Calculated properties

Q: What does r²SCAN with HSE06 band edges give for O vacancy in AlGeO3 (P-31m) (in the growth that favours it most)?
A: The formation energy with Fermi level in mid gap is 1.96 eV.

Task: estimate the DFT (r2SCAN) result for Y2MgC (P63/mmc, no. 194).
Answer: largest spin moment within a sphere 0.08 μB, mean spin splitting in the top 1 eV of filled states 0.032 eV, mean spin splitting in the bottom 1 eV of empty states 0.021 eV, largest spin polarisation of a current 0.0 % and best other order less best altermagnet 6.1 meV per magnetic atom